Simulation summary

| formula | symmetry | method | average Bader charge of C [e] | average Bader charge of H [e] | average Bader charge of O [e] | average Bader charge of N [e] | average Bader charge of S [e] | average Bader charge of Cl [e] |
|---|---|---|---|---|---|---|---|---|
| C₁₅H₁₆ClNO₂S | P-1 | r2SCAN+rVV10 | 0.00 | 0.08 | -1.39 | -1.39 | 3.14 | -0.23 |